Simulation summary

Within r²SCAN, Ca₂ScPd₄Ga₃ (P4̄m2) is found to have a plasma frequency ω_p of 3.35 eV, an rms electron group velocity at E_F of 3.96 ×10⁵ m/s, an interconnect figure of merit ρλ of 18.7 ×10⁻¹⁶ Ω m², a smallest intraband plasma frequency of 2.19 eV, a maximum plasma frequency of 3.79 eV and a product of resistivity and electron mean free path along the most favourable axis of 14.5 ×10⁻¹⁶ Ω m².
Within r²SCAN, BaPd4As2 (Cmmm) is found to have a plasma frequency ω_p of 4.15 eV, an rms electron group velocity at E_F of 4.93 ×10⁵ m/s, an interconnect figure of merit ρλ of 14.8 ×10⁻¹⁶ Ω m², a smallest intraband plasma frequency of 3.33 eV, a maximum plasma frequency of 4.80 eV and a product of resistivity and electron mean free path along the most favourable axis of 12.0 ×10⁻¹⁶ Ω m².
NiCuZn2 (Cmmm) was studied in r²SCAN, where its plasma frequency ω_p equals 7.23 eV, its rms electron group velocity at E_F equals 7.42 ×10⁵ m/s, its interconnect figure of merit ρλ equals 7.82 ×10⁻¹⁶ Ω m², its smallest intraband plasma frequency equals 5.66 eV, its maximum plasma frequency equals 8.37 eV and its product of resistivity and electron mean free path along the most favourable axis equals 6.50 ×10⁻¹⁶ Ω m².
Zr6IrGa2 (P-62m) was studied in r²SCAN, where its plasma frequency ω_p equals 3.80 eV, its rms electron group velocity at E_F equals 3.13 ×10⁵ m/s, its interconnect figure of merit ρλ equals 11.9 ×10⁻¹⁶ Ω m², its smallest intraband plasma frequency equals 2.59 eV, its maximum plasma frequency equals 5.46 eV and its product of resistivity and electron mean free path along the most favourable axis equals 6.70 ×10⁻¹⁶ Ω m².